Simulation summary

Fe4 N3 (I4/mmm); DFT-r2SCAN (remark: doubtful: it includes the strain energy of another functional's geometry); formation energy: 0.09 eV/atom
C3H5N7O7 (Pc); r2SCAN+rVV10; electrons per atom (filled shells, C 2p): 2.4; band centre from the valence band top (filled shells, C 2p): -5.04 eV; electrons per atom (filled shells, H 1s): 0.5; band centre from the valence band top (filled shells, H 1s): -7.43 eV; electrons per atom (filled shells, O 2p): 4.4; band centre from the valence band top (filled shells, O 2p): -3.19 eV
Cs3 Dy1 S6 Tb2 (C2/m), vacancy on the Tb sublattice (V_{Tb}); r2SCAN+rVV10 with HSE06 band edges (remark: further charges may be stable); emission width at 300 K (electron capture at charge -2): 0.40 eV
ordered K0.5Na0.5AgC2N2 (P2/m); GAM; mean electronic relative permittivity: 2.453; long-wavelength refractive index (mean over directions): 1.566
Ag2 Se3 Si1 (Cmc2_1), neutral vacancy on the Ag sublattice (V_{Ag}), Ag-rich; DFT-r2SCAN; formation energy: 0.46 eV
In3 Se3 Te1 (R-3); r2SCAN+rVV10; shear modulus: 15 GPa; Young's modulus: 40 GPa
AcCoRhO6 (P312); r2SCAN+U; mean spins with what they induce (Rh): 2.9 μB
MgCdSe2 (P4/mmm); DFT-r2SCAN; formation energy: -1.04 eV/atom